First-principles data

Cu4Ga3AlSe8 (P1) was studied in r2SCAN shifted to the HSE06 gap, where its calculated E_onset − E_g equals 0.10 eV, its direct absorption onset at α = 10 μm⁻¹ equals 2.67 eV, its direct-transition absorption coefficient α(589 nm) equals 4.8 per μm and its limiting efficiency of a 0.5-micrometre-thick solar cell based on the direct absorption spectrum equals 28.1 %.
wurtzite magnesium sulfide was studied in DFT (r2SCAN), where its splitting of the top two valence bands equals 0.03 eV.
Within DFT (PBEsol), CaAlSnH (P3m1) (remark: doubtful) is found to have a static k value of 27.2.
Sc2VCo3 (P63/mmc) was studied in DFT (r2SCAN), where its Weiss temperature equals 2.0 K.
Mg2TiZn6 (P6/mmm) was studied in DFT (r2SCAN), where its mean atomic volume equals 15.8 Å3/atom.
Within DFT (r2SCAN), neutral V_{Y} in Y3AgIn5 (P31m) (27-site supercell) is found to have an avg. 1NN radial relaxation around the defect (+ outward, − inward) of -0.050 Å and a maximum host-atom displacement Δr_max of 0.138 Å.
Within PBEsol+DMFT, the (010) surface of ScNbP (Pnma) (3.5 Å film) is found to have a maximum long-time d-shell magnetic moment in the paramagnetic phase of 0.123 μB, a maximum instantaneous local moment of a d shell of 1.733 μB and a quasiparticle mass renormalization of 1.066.
MgNiSn (Pnma) was studied in DFT (r2SCAN), where its D(E_F) with spin-orbit interaction equals 0.40 per eV per atom.
Within r2SCAN+rVV10, PdTeSe (P3m1) is found to have a N(E_F) of 0.43 per eV per atom.
ScIrAu2 (P4/mmm) was studied in DFT (r2SCAN), where its interband ε_2 at 0.5 eV equals 4.6, its interband ε_2 at 0.75 eV equals 7.1, its interband ε_2 at 1 eV equals 17, its interband ε_2 at 1.25 eV equals 26, its interband ε_2 at 1.5 eV equals 38 and its interband ε_2 at 2 eV equals 46.
Within DFT (r2SCAN), La6Si2N (P21/c) is found to have an E_above_hull of 11 meV per atom, a cohesive energy of 4.93 eV atom⁻¹ and a ρ_calc of 5.67 g/cm^3.
Within DFT (r2SCAN), AgBiF4 (P4/mmm) is found to have a vibrational frequency with the highest IR intensity of 98 1/cm, an intensity of the strongest IR band of 978 km/mol, a total infrared intensity of 1921 km/mol and a maximum polar LO phonon wavenumber of 369 1/cm.